First-principles data

1. monoclinic La₂ScTe₆Y₃ (space group C2/m, No. 12): r²SCAN+rVV10 number of electrons in occupied 5s states per Te atom 1.6, EF-referenced center of mass of the occupied Te 5s partial DOS -12.68 eV, number of electrons in occupied 5p states per Te atom 4.5, EF-referenced center of mass of the occupied Te 5p partial DOS -4.41 eV
2. triclinic BiNbNiO₅ (space group P1̄, No. 2): r²SCAN+U number of electrons in occupied 4d states per Nb atom 2.7, occupied Nb 4d band centre relative to the VBM -3.60 eV, number of electrons in occupied 2p states per O atom 4.9, occupied O 2p band centre relative to the VBM -2.67 eV
3. HfTiSbAs (space group P-6m2): DFT (r2SCAN) number of electrons in occupied 5p states per Sb atom 3.7, EF-referenced center of mass of the occupied Sb 5p partial DOS -3.17 eV, number of electrons in occupied 4s states per As atom 1.5, EF-referenced center of mass of the occupied As 4s partial DOS -12.16 eV, number of electrons in occupied 4p states per As atom 3.8, EF-referenced center of mass of the occupied As 4p partial DOS -4.18 eV
4. monoclinic CuInTe₃Zr (space group P2₁/m, No. 11): r²SCAN+rVV10 number of electrons in occupied 3d states per Cu atom 9.8, occupied Cu 3d band centre relative to the VBM -3.04 eV, number of electrons in occupied 5s states per In atom 1.8, occupied In 5s band centre relative to the VBM -3.97 eV, number of electrons in occupied 5p states per In atom 1.1, number of electrons in occupied 4d states per Zr atom 2.9
5. hexagonal H₈MgSr₃ (space group P6₃mc, No. 186): DFT (r2SCAN) number of electrons in occupied 1s states per H atom 1.6, occupied H 1s band centre relative to the VBM -1.65 eV
6. CsAgZrS3 (space group P21/m): r²SCAN+rVV10 number of electrons in occupied 5p states per Cs atom 6.0, occupied Cs 5p band centre relative to the VBM -8.39 eV, number of electrons in occupied 4d states per Ag atom 9.7, occupied Ag 4d band centre relative to the VBM -4.05 eV, number of electrons in occupied 4d states per Zr atom 2.6, number of electrons in occupied 3p states per S atom 4.8
7. trigonal HfO₆PbU (space group P3̄1c, No. 163): DFT (r2SCAN) number of electrons in occupied 5f states per U atom 2.4, occupied U 5f band centre relative to the VBM -2.28 eV, number of electrons in occupied 5d states per Hf atom 1.7, occupied Hf 5d band centre relative to the VBM -3.34 eV, number of electrons in occupied 2p states per O atom 4.7, occupied O 2p band centre relative to the VBM -2.62 eV
8. cubic FeGaMnTi (space group F4̄3m, No. 216): DFT (r2SCAN) number of electrons in occupied 3d states per Ti atom 3.0, EF-referenced center of mass of the occupied Ti 3d partial DOS -1.76 eV, number of electrons in occupied 3d states per Mn atom 5.7, EF-referenced center of mass of the occupied Mn 3d partial DOS -2.70 eV, number of electrons in occupied 3d states per Fe atom 6.8, EF-referenced center of mass of the occupied Fe 3d partial DOS -2.34 eV
9. tetragonal AlNbPt₂ (space group P4/mmm, No. 123): DFT (r2SCAN) number of electrons in occupied 5d states per Pt atom 9.0, EF-referenced center of mass of the occupied Pt 5d partial DOS -4.56 eV, number of electrons in occupied 4d states per Nb atom 4.2, EF-referenced center of mass of the occupied Nb 4d partial DOS -2.64 eV, number of electrons in occupied 3p states per Al atom 2.3, EF-referenced center of mass of the occupied Al 3p partial DOS -5.53 eV
10. orthorhombic La₃O₇Os (space group Cmcm, No. 63): DFT (r2SCAN) number of electrons in occupied 5d states per La atom 1.1, occupied La 5d band centre relative to the VBM -3.27 eV, number of electrons in occupied 4f states per La atom 0.2, occupied La 4f band centre relative to the VBM -2.26 eV, number of electrons in occupied 5d states per Os atom 5.3, occupied Os 5d band centre relative to the VBM -4.16 eV
11. monoclinic Ca₂NiO₆Sb (space group P2₁/m, No. 11): r²SCAN+U number of electrons in occupied 3d states per Ni atom 8.1, EF-referenced center of mass of the occupied Ni 3d partial DOS -3.26 eV, number of electrons in occupied 5s states per Sb atom 0.6, EF-referenced center of mass of the occupied Sb 5s partial DOS -8.30 eV, number of electrons in occupied 5p states per Sb atom 1.1, EF-referenced center of mass of the occupied Sb 5p partial DOS -4.95 eV
12. tetragonal IrMg₂Rh₂Zn₅ (space group P4/mbm, No. 127): DFT (r2SCAN) number of electrons in occupied 4d states per Rh atom 9.0, EF-referenced center of mass of the occupied Rh 4d partial DOS -2.44 eV, number of electrons in occupied 5d states per Ir atom 8.6, EF-referenced center of mass of the occupied Ir 5d partial DOS -2.36 eV, number of electrons in occupied 3d states per Zn atom 10, EF-referenced center of mass of the occupied Zn 3d partial DOS -7.47 eV
13. CaScFe2Si2C (space group Cm): DFT (r2SCAN) number of electrons in occupied 2p states per C atom 3.4, EF-referenced center of mass of the occupied C 2p partial DOS -3.79 eV
14. orthorhombic In₃MgSr₂ (space group Fmmm, No. 69): DFT (r2SCAN) number of electrons in occupied 5s states per In atom 1.4, EF-referenced center of mass of the occupied In 5s partial DOS -5.64 eV, number of electrons in occupied 5p states per In atom 2.8, EF-referenced center of mass of the occupied In 5p partial DOS -1.88 eV
15. trigonal F₆HgKSc (space group P3̄1c, No. 163): DFT (r2SCAN) number of electrons in occupied 3p states per K atom 6.0, occupied K 3p band centre relative to the VBM -9.52 eV, number of electrons in occupied 5d states per Hg atom 9.9, occupied Hg 5d band centre relative to the VBM -3.38 eV, number of electrons in occupied 3d states per Sc atom 1.0, occupied Sc 3d band centre relative to the VBM -2.49 eV
16. monoclinic Bi₂Zr (space group C2/m, No. 12): r²SCAN+rVV10 number of electrons in occupied 4d states per Zr atom 3.1, EF-referenced center of mass of the occupied Zr 4d partial DOS -2.06 eV, number of electrons in occupied 6s states per Bi atom 1.8, EF-referenced center of mass of the occupied Bi 6s partial DOS -11.15 eV, number of electrons in occupied 6p states per Bi atom 3.3, EF-referenced center of mass of the occupied Bi 6p partial DOS -2.97 eV